Within r²SCAN, barium calcium molybdenum nitride (Ba9Ca3Mo4N16) (P2_1, no. 4) is found to have a m_e* of 1.00 m_e. Ba4 Ge1 N8 Si3 (P-4, no. 81) was studied in r²SCAN, where its m_e* equals 0.95 m_e. Cd1 S1 Se2 Te1 Zn3 (Ima2, no. 46) was studied in GGA-PBEsol, where its m_e* equals 0.09 m_e. magnesium aluminum indium sulfide (MgAlInS4) (P222, no. 16) was studied in r²SCAN, where its m_e* equals 0.27 m_e. Ba3 N6 P2 Sr1 (P-3m1, no. 164) was studied in r²SCAN, where its m_e* equals 0.45 m_e. Within r²SCAN, terbium yttrium copper oxide (TbYCu2O4) (P-3m1, no. 164) is found to have a m_e* of 0.80 m_e. Within HSE06, Ba1 H1 Sb1 Zn1 (P3m1, no. 156) is found to have a m_e* of 0.17 m_e. Within r²SCAN, calcium tantalum oxide (Ca4Ta2O9) (P6_3/m, no. 176) is found to have a m_e* of 2.20 m_e.